Computed values

triclinic ZnCaSi3O8 [P-1]
functional: r2SCAN meta-GGA
unit cell volume (26 atoms): 337.7 Å³

LiSi2BN4 [Pmc21]
functional: r2SCAN meta-GGA
cell volume (Z = 2): 133.4 Å³
volume per atom: 8.340 Å³

tetragonal FeCs2F5 [P4/mmm]
functional: HISS
cell volume V (8 atoms): 177.0 Å³

monoclinic ZnMgCu2P4O14 [C2]
functional: DFT (PBEsol)
cell volume V: 475.2 Å³
number of formula units Z: 2

triclinic C24H20ClNO2Se2 [P-1]
functional: r2SCAN+D3(BJ)
conventional cell volume: 1080 Å³
number of formula units Z: 2
volume per atom: 10.80 Å³

tetragonal ZrNH [P4/nmm]
functional: r2SCAN meta-GGA
volume of the conventional unit cell (6 atoms): 70.05 Å³

rhombohedral germanium(IV) oxide (GeO2) [R3]
functional: r2SCAN+rVV10
unit cell volume (hexagonal axes, Z = 9): 454.7 Å³
volume per atom: 16.84 Å³

monoclinic Al4S4TeSe [Cm]
functional: HSE06+D3(BJ)
cell volume V: 420.0 Å³
number of atoms in the cell: 20

tetragonal MnScSi [P4/nmm]
functional: DFT (PBEsol)
unit cell volume: 92.98 Å³
number of formula units Z: 2
volume per atom: 15.50 Å³

triclinic CdPb2S2Se [P1]
functional: HSE06 hybrid DFT
cell volume (Z = 1): 163.4 Å³
volume per atom: 27.24 Å³

wurtzite gallium monophosphide
functional: DFT-LDA
volume of the unit cell: 78.81 Å³
number of atoms in the cell: 4

orthorhombic NiIrMo2 [Pmm2]
functional: DFT (PBEsol)
unit cell volume: 54.96 Å³
number of formula units Z: 1